Calculated properties

We ran r2SCAN shifted to the HSE06 gap on monoclinic RbSr2NpO6 (space group P21/c, No. 14) and found that its refractive index at 589 nm (along b) is 1.94, its refractive index at 589 nm (nearly perpendicular to the ab plane) is 1.95 and its refractive index at 589 nm (at 9° from a) is 1.97.

We ran r2SCAN+U shifted to the HSE06 gap on triclinic NiCoO3 (space group P-1, No. 2) and found that its refractive index at 589 nm (at 45° from a) is 3.47, its refractive index at 589 nm (at 48° from a) is 4.16 and its refractive index at 589 nm (at 21° from c) is 4.69.

When monoclinic Na2NpO2Br4 (space group C2/m, No. 12) is calculated with r2SCAN+rVV10 shifted to the HSE06 gap, the refractive index at 589 nm (at 30° from c) is 1.82, the refractive index at 589 nm (at 32° from a) is 1.95 and the refractive index at 589 nm (along b) is 2.02.

We ran r2SCAN shifted to the HSE06 gap on monoclinic CsPrW2O8 (space group C2/c, No. 15) and found that its refractive index at 589 nm (at 60° from c) is 2.07, its refractive index at 589 nm (at 20° from a) is 2.12 and its refractive index at 589 nm (along b) is 2.13.

When monoclinic K2La2PaSe6 (space group C2/m, No. 12) is calculated with r2SCAN+rVV10 shifted to the HSE06 gap, the refractive index at 589 nm (perpendicular to the ab plane) is 2.13, the refractive index at 589 nm (along b) is 2.43 and the refractive index at 589 nm (along a) is 2.44.

We ran r2SCAN+rVV10 shifted to the HSE06 gap on tetragonal CsTlGeBr2Cl2 (space group I4mm, No. 107) and found that its refractive index at 589 nm (across c) is 2.67 and its refractive index at 589 nm (along c) is 2.24.

When Zn2TeS (space group P-4m2) is calculated with r2SCAN shifted to the HSE06 gap, the refractive index at 589 nm (across c) is 2.74 and the refractive index at 589 nm (along c) is 2.79.

When triclinic C13H11AgClN3 (space group P-1, No. 2) is calculated with r2SCAN+rVV10 shifted to the HSE06 gap, the refractive index at 589 nm (at 49° from b) is 1.67, the refractive index at 589 nm (at 33° from c) is 2.02 and the refractive index at 589 nm (at 38° from a) is 2.19.

We ran r2SCAN+rVV10 shifted to the HSE06 gap on Li2SrHfCl8 (space group P-1) and found that its refractive index at 589 nm (at 47° from b) is 1.73, its refractive index at 589 nm (at 26° from c) is 1.76 and its refractive index at 589 nm (at 34° from a) is 1.78.

When trigonal Ba2V2F11 (space group P32, No. 145) is calculated with r2SCAN+U shifted to the HSE06 gap, the refractive index at 589 nm (across c) is 1.46 and the refractive index at 589 nm (along c) is 1.31.

When Li2SnP2O7 (space group P-1) is calculated with r2SCAN shifted to the HSE06 gap, the refractive index at 589 nm (at 24° from a) is 1.75, the refractive index at 589 nm (at 26° from b) is 1.76 and the refractive index at 589 nm (at 37° from c) is 1.77.

We ran r2SCAN shifted to the HSE06 gap on rhombohedral Pb2EuSbO6 (space group R-3, No. 148) and found that its refractive index at 589 nm (across c) is 2.30 and its refractive index at 589 nm (along c) is 2.24.

We ran r2SCAN+rVV10 shifted to the HSE06 gap on rhombohedral Rb3LiU3Se8 (space group R-3m, No. 166) and found that its refractive index at 589 nm (across c) is 3.13 and its refractive index at 589 nm (along c) is 2.14.

When CaNpO2Br (space group P21/m) is calculated with r2SCAN shifted to the HSE06 gap, the refractive index at 589 nm (at 43° from a) is 2.09, the refractive index at 589 nm (at 30° from c) is 2.18 and the refractive index at 589 nm (along b) is 2.20.

When monoclinic CaZr(PO4)2 (space group C2/m, No. 12) is calculated with r2SCAN shifted to the HSE06 gap, the refractive index at 589 nm (along b) is 1.69, the refractive index at 589 nm (at 39° from c) is 1.72 and the refractive index at 589 nm (at 39° from a) is 1.74.

We ran r2SCAN+U shifted to the HSE06 gap on alpha-manganese orthosilicate and found that its refractive index at 589 nm (along a) is 1.79, its refractive index at 589 nm (along b) is 1.81 and its refractive index at 589 nm (along c) is 1.81. In the lab, it shows a refractive index of 1.807 (tephroite, natural mineral) and a refractive index of 1.786 (tephroite, at 589 nm).

When Ca3AlN3 (space group Cmce) is calculated with r2SCAN shifted to the HSE06 gap, the refractive index at 589 nm (along a) is 2.33, the refractive index at 589 nm (along b) is 2.32 and the refractive index at 589 nm (along c) is 2.29.

We ran r2SCAN+rVV10 shifted to the HSE06 gap on orthorhombic USn2S4 (space group Pbam, No. 55) and found that its refractive index at 589 nm (along a) is 2.98, its refractive index at 589 nm (along b) is 2.72 and its refractive index at 589 nm (along c) is 3.25.

We ran r2SCAN shifted to the HSE06 gap + spin-orbit coupling on monoclinic Cs2UO2F4 (space group C2/m, No. 12) and found that its refractive index at 589 nm (at 34° from c) is 1.55, its refractive index at 589 nm (along b) is 1.57 and its refractive index at 589 nm (at 35° from a) is 1.69.

We ran r2SCAN shifted to the HSE06 gap + spin-orbit coupling on ZnBeTe2 (space group I-42d) and found that its refractive index at 589 nm (across c) is 2.89 and its refractive index at 589 nm (along c) is 2.86.

When rhombohedral NaBi2US6 (space group R3, No. 146) is calculated with r2SCAN+rVV10 shifted to the HSE06 gap, the refractive index at 589 nm (across c) is 3.13 and the refractive index at 589 nm (along c) is 3.07.

When orthorhombic SrBr2·H2O (space group Pnma, No. 62) is calculated with r2SCAN shifted to the HSE06 gap, the refractive index at 589 nm (along a) is 1.80, the refractive index at 589 nm (along b) is 1.82 and the refractive index at 589 nm (along c) is 1.81.

We ran r2SCAN+U shifted to the HSE06 gap on LiAc3Co2O9 (space group P-3m1) and found that its refractive index at 589 nm (across c) is 2.77 and its refractive index at 589 nm (along c) is 2.79.

We ran r2SCAN+U+rVV10 shifted to the HSE06 gap on TiRuCl6 (space group P31m) and found that its refractive index at 589 nm (across c) is 2.15 and its refractive index at 589 nm (along c) is 3.00.